DFT results

formula; symmetry; functional; result
Sc5Ni2Sb; I4/mcm, tetragonal; r2SCAN; "unit cell volume 634.2 Å³; number of atoms in the cell 32"
SrAl2SnO6; R32, rhombohedral; optB88-vdW; "unit cell volume (hexagonal axes) 323.6 Å³; number of formula units Z 3"
Ni6U2O11; P4/mmm, tetragonal; r²SCAN+U; unit cell volume (Z = 1) 233.1 Å³
IrNb3Mo2Te8; P1, triclinic; r²SCAN+rVV10; "unit cell volume (Z = 1) 370.7 Å³; volume per atom 26.48 Å³"
BaLaSc2O6; Fm-3m; PBEsol; unit cell volume (Z = 4) 543.0 Å³
Ir2O2F3; Imm2, orthorhombic; r2SCAN; unit cell volume (Z = 2) 163.7 Å³
Na3Co3Ge2O10; C2/m, monoclinic; r2SCAN; "unit cell volume 380.5 Å³; number of formula units Z 2"
MgAg2SnS4; I-42m; vdW-DF2; unit cell volume (Z = 2) 428.3 Å³